* BiSbSeTe2 (R3m, No. 160): PBE+D3(BJ) volume of the unit cell (hexagonal axes, Z = 3) 460.3 Å³
* BeSi3P2 (I-4m2): r²SCAN unit cell volume 214.3 Å³, number of atoms in the cell 12, volume per atom 17.86 Å³
* VIn3Mg2S8 (R-3m, No. 166): r²SCAN conventional cell volume (hexagonal axes) 912.2 Å³, number of atoms in the cell 42
* RbOH (R3m, No. 160): r2SCAN+rVV10 volume of the conventional unit cell (hexagonal axes) 149.3 Å³, number of formula units Z 3
* Ga2Al3InN6 (Cm, No. 8): r²SCAN unit cell volume (Z = 2) 276.3 Å³, volume per atom 11.51 Å³
* tetragonal USi2: r2SCANh cell volume V (12 atoms) 227.6 Å³
* Ru2ZrO7 (P21, No. 4): r2SCAN+rVV10 volume of the conventional unit cell 444.4 Å³, number of formula units Z 4, volume per atom 11.11 Å³
* Zn24Se6S17 (Pm): r2SCANh unit cell volume (Z = 1) 955.5 Å³
* Ca5Sr (Amm2, No. 38): r²SCAN conventional cell volume (Z = 2) 543.1 Å³
* Bi2FeZr6 (P-62m, No. 189): HSE volume of the conventional unit cell (Z = 1) 196.3 Å³
* hexagonal InErO3: r2SCAN+rVV10 cell volume V 407.1 Å³, number of atoms in the cell 30
* TiHfS3Se (P1, No. 1): r2SCAN+D3(BJ) unit cell volume 128.1 Å³, number of formula units Z 1, volume per atom 21.35 Å³